Simulation summary

o-hafnium oxide (#29), point defect Va_O, 4a position with (x, y, z) = (0.13, 0.43, 0.36)
functional: DD-RSH-CAM
zero-phonon line for hole capture in charge state +1: 4.36 eV
Franck–Condon relaxation energy on hole trapping by the +1 charge state: 1.12 eV
avg. phonon energy (h⁺ capture at q = +1): 51 meV
lower limit on the Huang–Rhys factor for hole capture by a center of charge +1: 21.9
classical energy barrier for hole capture by multiphonon emission at charge +1: 2.35 eV
PL peak position for radiative hole capture by the +1 charge state: 3.24 eV